Calculations on Mg2Zn3Al2 (C2/m) with DFT (r2SCAN) yield a ρλ product along the least favorable axis of 10.5 ×10⁻¹⁶ Ω m².
Calculations on Ba2(Se2O5)(SeO3) (P-1) with DFT (r2SCAN) yield a Pugh's ductility index (B/G) of 2.35, a longitudinal speed of sound of 3.10 km/s, a shear wave velocity of 1.61 km/s, an average acoustic velocity of 1.81 km/s, a Debye temperature TD of 201 K and a glass limit of κ_lat of 0.49 W/m·K.
Calculations on ordered K1.5Na0.5SeO3 (P-3m1) with hybrid DFT (HSE06) yield a calculated smallest direct band-gap energy Eg,dir of 5.76 eV and a calculated Eg (with SOC) of 5.55 eV.
Calculations on Cs3TbAc2Se6 (C2/m) with hybrid DFT (HSE06) (remark: 4f levels left out) yield a calculated energy band gap of 2.99 eV.
With r2SCAN+U+rVV10, we obtain for KCaMoCl6 (P-31c) a magnitude of the Ca quadrupole coupling constant of 0.977 MHz, a highest ν_NQR(Ca) of 0.209 MHz, an electric field gradient Vzz at Mo of -0.199 ×10²¹ V/m², a Mo quadrupolar asymmetry parameter ηQ of 0.00, a magnitude of the Mo quadrupole coupling constant of 0.106 MHz and a highest ν_NQR(Mo) of 0.032 MHz.
Calculations on Sn(SeO4)2 (tin(IV) selenate) (C2/c) with r2SCAN+rVV10 yield a max. principal κL (300 K, BTE, r2SCAN) of 3.60 W/m·K.
Calculations on hydrogen at an interstitial site in Lu3AlO6 (Cmc21) with hybrid DFT (HSE06) yield a trap level Et − Ev (-/+) of 3.45 eV and a trap depth Ec − Et (-/+) of 2.34 eV.
With DFT (r2SCAN), we obtain for Mg14FeSn (P-6m2) a ΔE_hull of 97 meV atom⁻¹, an E_coh of 1.94 eV atom⁻¹, a crystal density of 2.48 g/cm3 and a formation energy per atom including spin-orbit coupling of 0.049 eV atom⁻¹.
With DFT (r2SCAN), we obtain for Hf2MoCo (P4/mmm) an electric field gradient Vzz at Hf of 7.53 ×10²¹ V/m², a Hf quadrupolar asymmetry parameter ηQ of 0.00, a magnitude of the Hf quadrupole coupling constant of 614 MHz, a highest ν_NQR(Hf) of 132 MHz, an electric field gradient Vzz at Mo of -5.78 ×10²¹ V/m² and a Mo quadrupolar asymmetry parameter ηQ of 0.00.
Calculations on Sn2OClF (Cmme) with DFT (r2SCAN) yield an energy separation ΔE to the next valence band of 0.39 eV.
With r2SCAN+rVV10, we obtain for Y4SbSe3 (Cmmm) an interband ε2 at 3 eV of 5.5 and an interband ε2 at 5 eV of 7.3.
Calculations on ordered Hf0.25Ti0.75Sb0.5As0.5 (P3m1) with DFT (r2SCAN) yield a formation energy of -0.87 eV atom⁻¹.
With DFT (r2SCAN), we obtain for Sr6YSc(BO3)6 (R-3) a calculated smallest direct band-gap energy Eg,dir of 5.30 eV.
Calculations on hcp Cu (P63/mmc) (+4.5% biaxial strain in the (0001) plane) with MACE-MPA-0 (machine-learned potential) yield an energy relative to the unstrained structure of 33.44 meV atom⁻¹ and an avg. in-plane stress (+ = tension) of 8.791 GPa.
With r2SCAN+rVV10, we obtain for glassy Si-Al-Ti-B-O (cation ratio Si:Al:Ti:B = 58:16:15:11) (remark: a learned potential made the glass; the cells have voids) a ⟨Z*⟩ of Al of 2.73 e, a ⟨Z*⟩ of B of 2.27 e, a ⟨Z*⟩ of O of -1.71 e, a ⟨Z*⟩ of Si of 3.32 e and a ⟨Z*⟩ of Ti of 3.82 e.
With r2SCAN+rVV10, we obtain for Cu2TaSe4 (P-42m) a single-layer total magnetization of 1 μB per formula unit, an overall nucleus-to-nucleus thickness of the 2D sheet of 2.67 Å, a strain ε of the layer when freed from the bulk of -0.3 %, a basal spacing of the crystal of 5.18 Å and a shortest distance between atoms in adjacent layers of 3.80 Å.
With DFT (r2SCAN), we obtain for half-Heusler YPdSb an average electronic contribution to the dielectric constant of 15.69.
Calculations on K2OsI2Cl4 (C2/m) with r2SCAN+rVV10 shifted to the HSE06 gap yield a calculated absorption onset energy minus bandgap of 0.21 eV, a photon energy at which the direct absorption coefficient reaches 10 μm⁻¹ of 1.53 eV, a direct optical absorption coefficient α at λ = 589 nm of 3.6 per μm and an ideal solar cell efficiency η (thickness L = 0.5 μm, direct absorption) of 22.1 %.
Calculations on Pb15Zr16NbO48 (P1) with DFT (r2SCAN) (remark: with spin-orbit coupling) yield an energy relative to competing phases of 121 meV atom⁻¹.
Calculations on BaZn(SO4)2 (P-3) with DFT (r2SCAN) yield a G of 32.0 GPa, a Young modulus of 77.9 GPa, a Poisson's ratio ν of 0.22, a crystal density of 4.10 g/cm3, a bulk modulus of 46.0 GPa and an AU of 0.16.
Calculations on Zr2NiZn6 (P-3m1) with DFT (r2SCAN) yield a reflectivity (450 nm) of 55 %, a reflectivity (550 nm) of 56 %, a reflectivity (633 nm) of 55 % and a reflectivity (650 nm) of 55 %.
With strained cells' stresses (r2SCAN+rVV10), we obtain for BiSiTe3 (R-3) (temperature: 900, bands: hse06, carriers: holes, doping: 19) a P-wave modulus (AMSET input) of 41 GPa.
With DFT (LDA), we obtain for Mo2Au (I4/mmm) an average volume per atom of 15.4 Å^3/atom.
Calculations on YPd9Zn2 (P4/mmm) with DFT (r2SCAN) yield an electronic density of states at the Fermi level N(EF) of 0.94 per eV per atom.